DFT results

- La2InSn2 (Pbam): r2SCAN conventional cell volume 618.4 Å³, number of atoms in the cell 20
- BeZnS₂ (Cm, no. 8): r2SCAN conventional cell volume (Z = 4) 269.5 Å³